V2Sn [I4/mmm] by r²SCAN -> cell volume V 94.24 Å³, number of formula units Z 2
monoclinic EuHPO4 [#11] by r²SCAN+rVV10 -> cell volume V (Z = 2) 165.9 Å³
cubic LiTl2ScCl6 [#225] by r²SCAN+rVV10 -> unit cell volume (40 atoms) 977.2 Å³
orthorhombic HfGeO4 [#65] by SevenNet-0 (machine-learned potential) -> unit-cell volume (12 atoms) 134.4 Å³
tetragonal Cu2ZnZrS4 [#82] by PBE -> volume of the conventional unit cell 324.9 Å³, number of atoms in the cell 16
AlBN2 [P-4m2] by TM -> unit-cell volume 32.19 Å³, number of atoms in the cell 4, volume per atom 8.048 Å³
orthorhombic Tl2HgTe2 [#72] by r²SCAN+rVV10 -> cell volume (Z = 4) 703.2 Å³
CuOsO4 [P2/c] by r²SCAN -> unit cell volume (Z = 2) 125.6 Å³
monoclinic La4CuCoO8 [#12] by r²SCAN+U -> cell volume V 385.8 Å³, number of formula units Z 2, volume per atom 13.78 Å³
trigonal SrPbCu2Sb2 [#164] by PBEsol -> unit cell volume 147.1 Å³, number of formula units Z 1, volume per atom 24.52 Å³
orthorhombic TaSbO5 [#38] by MACE-MPA-0+D3(BJ) (machine-learned potential) -> volume of the conventional unit cell (14 atoms) 196.9 Å³
U2TaC3 [P-3m1] by PBE -> unit cell volume 80.76 Å³, number of atoms in the cell 6